First-principles data

- cubic CuPt$_{5}$S$_{8}$(2 1 1) slab (F$\bar{4}$3m): GGA-PBEsol (remark: perhaps lowered by a distortion) surface energy 0.8 J/m2
- cubic Al$_{8}$BiAs$_{7}$(1 1 0) slab (F$\bar{4}$3m): r2SCAN+rVV10 surface energy 0.9 J/m2